First-principles data

r²SCAN+D3 gives Pd2HfGa (Fm-3m) a unit cell volume (Z = 4) of 255.2 Å³.
HSE06+D3(BJ) predicts that BiSb3SeTe5 (Pm) has a unit cell volume (10 atoms) of 300.1 Å³ and a volume per atom of 30.01 Å³.
DFT (PBEsol) gives PdPtFeCr (Pmm2, orthorhombic) a unit cell volume (4 atoms) of 53.63 Å³.
DFT (PBE) gives Ga$_3$AlBe$_2$O$_8$ (Pm, monoclinic) a unit cell volume of 159.1 Å³ and a number of formula units Z of 1.
r2SCAN meta-GGA predicts that SnNi$_2$Sb (P-6m2, hexagonal) has a unit cell volume of 67.96 Å³ and a number of atoms in the cell of 4.
PET-OMat-S (machine-learned potential) gives Ta12IrRh3 (Fm-3) a unit cell volume of 1103 Å³ and a number of formula units Z of 4.
r2SCAN meta-GGA predicts that FeB2 (Pmmn) has a unit cell volume of 45.35 Å³ and a number of atoms in the cell of 6.
r2SCAN meta-GGA gives In$_4$HfPa$_2$ (P4/mbm, tetragonal) a unit cell volume of 363.4 Å³ and a number of formula units Z of 2.
r2SCAN meta-GGA gives CoY$_3$Ge$_7$ (Amm2, orthorhombic) a unit cell volume (Z = 2) of 425.5 Å³.
r2SCAN meta-GGA gives Na$_{15}$RbCs$_2$As$_6$ (P31m, trigonal) a unit cell volume of 716.6 Å³, a number of formula units Z of 1 and a volume per atom of 29.86 Å³.
EAM (force field) predicts that Ta3Co8Al (R3m) has a unit cell volume (hexagonal axes, Z = 3) of 471.2 Å³.
r2SCAN meta-GGA gives Sc$_{12}$Ni$_3$CsGe$_3$Te$_{12}$ (P-62m, hexagonal) a unit cell volume (31 atoms) of 873.0 Å³ and a volume per atom of 28.16 Å³.